Bi2InTeSe3Cl [Cm, No. 8]
functional: r2SCAN meta-GGA
unit-cell volume (16 atoms): 467.9 Å³

RuPSe [P2_1/c, No. 14]
functional: r2SCAN meta-GGA
unit-cell volume (Z = 4): 197.0 Å³

CoNi2In4 [R-3m, No. 166]
functional: MACE-MPA-0 (machine-learned potential)
unit-cell volume (hexagonal axes): 400.2 Å³
number of atoms in the cell: 21
volume per atom: 19.06 Å³

CrNi6Pd [P4/mmm, No. 123]
functional: r2SCAN meta-GGA
unit-cell volume: 91.20 Å³
number of atoms in the cell: 8

Mo2RuCu [Fm-3m, No. 225]
functional: HSE06 hybrid DFT
unit-cell volume: 226.6 Å³
number of formula units Z: 4
volume per atom: 14.16 Å³

Fe2Co5Pt3 [P3m1, No. 156]
functional: EAM (force field)
unit-cell volume (Z = 1): 125.4 Å³

LaMnRuP2 [I-4m2]
functional: MACE-MPA-0 (machine-learned potential)
remark: doubtful: it relaxed to a cell whose proportions differ from the given one's by over 8%
unit-cell volume: 168.4 Å³
number of atoms in the cell: 10

Mn3Al2Si [Cmmm, No. 65]
functional: r2SCAN+rVV10
unit-cell volume: 151.5 Å³
number of atoms in the cell: 12